First-principles data

Calculations on orthorhombic Ba2LuO3(O2) (space group No. 59) with r2SCAN (remark: the magnetic order is undecided) yield a M_tot of 1.00 μB per formula unit. With r2SCAN+rVV10, we obtain for cubic Ag3F2 (space group No. 229) a net magnetic moment of 0.00 μB/formula unit. Calculations on CrMn2Pt (space group I4/mmm) with r2SCAN yield a magnetic moment of 4.47 μB/formula unit. With r2SCAN, we obtain for NbNiGe (space group Pnma) a net magnetic moment of 0.00 μB/formula unit. With r2SCAN, we obtain for orthorhombic RbY2AuTe4 (space group No. 63) a net magnetic moment of 0.00 μB/formula unit. With HSE06, we obtain for monoclinic Fe10CoPd (space group No. 12) (remark: another spin order may be lower) a magnetic moment per formula unit of 31.68 μB. With r2SCAN+rVV10, we obtain for FeNi9Pd2 (space group P4/mmm) (remark: another spin order may be lower) a net magnetic moment of 10.34 μB per formula unit. With r2SCAN, we obtain for orthorhombic Sr2Au3Bi (space group No. 44) a net magnetisation per formula unit of 0.00 μB. With PBE, we obtain for tetragonal Co2CuAl2 (space group No. 139) (remark: doubtful; another spin order may be lower) a total magnetic moment of 2.32 μB/formula unit. Calculations on hexagonal BaPd3Cu2 (space group No. 191) with r2SCAN yield a total spin moment of 0.00 μB per formula unit. Calculations on tetragonal NiFe (space group No. 123) with PBEsol yield a total spin moment of 3.13 μB per formula unit. Calculations on hexagonal Mn3FeCoGe3 (space group No. 182) with r2SCAN (remark: another spin order may be lower) yield a net magnetic moment of 12.84 μB/formula unit. With r2SCAN, we obtain for tetragonal LaSc2Ag (space group No. 99) a total magnetic moment of 1.43 μB per formula unit. With MS2, we obtain for antiperovskite Mn3InN (space group No. 221) a net magnetic moment of 9.32 μB per formula unit. With HSE06, we obtain for Cu2InAlSe2S2 (space group P1) a magnetic moment of 0.00 μB/formula unit. With r2SCAN+rVV10, we obtain for orthorhombic CaSn2O4 (space group No. 74) a magnetic moment of 0.00 μB per formula unit. With PBEsol, we obtain for CrCo2Te4 (space group C2/m) a total spin moment of 3.38 μB per formula unit. With r2SCAN+U, we obtain for Ni2AlO4 (space group Fd-3m) a magnetic moment of 3.00 μB/formula unit. With r2SCAN+U, we obtain for MnTaO3F (space group P21) a total magnetic moment of 0.00 μB per formula unit. With r2SCAN+U, we obtain for orthorhombic K3CeF7 (space group No. 31) a magnetic moment per formula unit of 0.00 μB. Calculations on orthorhombic NH4SnCl3 (space group No. 62) with r2SCAN+rVV10 yield a net moment per formula unit of 0.00 μB. With r2SCAN, we obtain for Rb2K2O(O2) (space group Cmmm) a total magnetic moment per formula unit of 0.00 μB. With r2SCAN, we obtain for Sc2Al (space group I4/mmm) (remark: the magnetic order is undecided) a total magnetic moment per formula unit of 0.00 μB. With PBEsol, we obtain for hexagonal FeB2 (space group No. 191) a magnetic moment per formula unit of 0.62 μB.